DFT results

## C18H14O (P-1)
HSE06 results
calculated minimum direct energy gap: 2.61 eV
calculated E$_g$^SOC: 2.56 eV

## Rb2ZnNp3O12 (C2/m)
r²SCAN results
calculated minimum direct energy gap: 0.62 eV
calculated E$_g$^SOC: 0.40 eV

## Ho$_3$O$_4$I (Cmcm)
HSE06 results
remark: 4f levels left out
calculated minimum direct energy gap: 5.59 eV

## BaTe$_3$O$_7$ (P2$_1$/c)
HSE06 results
calculated minimum direct energy gap: 4.45 eV
calculated E$_g$^SOC: 4.40 eV
calculated E$_g$^dir (with SOC): 4.43 eV